Computed values

r2SCAN meta-GGA predicts that SnGeO4 (Cmmm) has a unit cell volume of 128.0 Å³ and a number of formula units Z of 2.

r2SCAN+rVV10 gives Mo3As5 (C2/m, monoclinic) a conventional cell volume of 538.2 Å³, a number of formula units Z of 4 and a volume per atom of 16.82 Å³.

HSE06 hybrid DFT gives AgLuTe2 (R-3m, rhombohedral) a volume of the unit cell (hexagonal axes, 12 atoms) of 342.8 Å³.

r2SCAN+U gives K3TiCl3F3 (Cmm2, orthorhombic) a conventional cell volume of 450.4 Å³ and a number of atoms in the cell of 20.

PET-OMat-S (machine-learned potential) predicts that Li3Y3AgCuZn (P-6) has a conventional cell volume of 192.4 Å³, a number of atoms in the cell of 9 and a volume per atom of 21.38 Å³.

r2SCAN meta-GGA predicts that Ba3AuH5 (P-6m2, hexagonal) has a unit cell volume of 182.1 Å³ and a number of atoms in the cell of 9.

r2SCAN meta-GGA gives PtSiSb (P21/c, monoclinic) a cell volume V of 236.5 Å³ and a number of formula units Z of 4.

DFT-LDA gives CaMgPt2Al (I-4m2, tetragonal) a unit-cell volume of 187.4 Å³, a number of atoms in the cell of 10 and a volume per atom of 18.74 Å³.

SevenNet-0 (machine-learned potential) predicts that Mn2FeGe3 (Cmmm, orthorhombic) has a unit cell volume (Z = 2) of 180.9 Å³.

PET-OMat-S (machine-learned potential) gives RbGeBrI2 (Cm, monoclinic) a volume of the conventional unit cell (10 atoms) of 441.6 Å³ and a volume per atom of 44.16 Å³.

MACE-MPA-0 (machine-learned potential) predicts that MgHg2 (I4/mmm, tetragonal) has a cell volume (Z = 2) of 135.3 Å³.

DFT (PBEsol) gives LuPtBi (P-43m, cubic) a volume of the conventional unit cell (12 atoms) of 298.9 Å³.

r2SCAN+U predicts that Ni4TeO8 (C2/m, monoclinic) has a volume of the conventional unit cell of 285.5 Å³ and a number of atoms in the cell of 26.

DFT (PBEsol) predicts that LaAg2Al2 (I4/mmm, tetragonal) has a volume of the unit cell of 208.9 Å³ and a number of formula units Z of 2.

PET-MAD-S 1.6 (machine-learned potential) predicts that Y3AgPd8Bi4 (I4/mmm, tetragonal) has a volume of the unit cell (32 atoms) of 651.5 Å³ and a volume per atom of 20.36 Å³.

PBEsol, at 300 K with vibrations, on the crystal relaxed again in that gives titanium aluminum carbide 312 MAX phase a cell volume (12 atoms) of 150.5 Å³ and a volume per atom of 12.54 Å³.